Task: estimate the HSE06 result for the (01-2) surface of Pd(AsF6)2 (P-1) (ending in 2 F over 4 F, from the bulk band edges).
Answer: surface ionization energy 11.21 eV

Task: estimate the MACE-MPA-0 (machine-learned potential) result for Cu1 Ir4 Ni3 (P-1).
Answer: volume 13.0 Å³ per atom

Task: estimate the r²SCAN result for the (11-1) Cd3 O6 U1 surface (P2_1/c).
Answer: surface energy 0.94 J/m²

Task: estimate the r²SCAN result for ZnAu2F8 (P21/c).
Answer: mean phonon frequency (Zn) 180 cm-1, mean phonon frequency (Au) 146 cm-1 and mean phonon frequency (F) 317 cm-1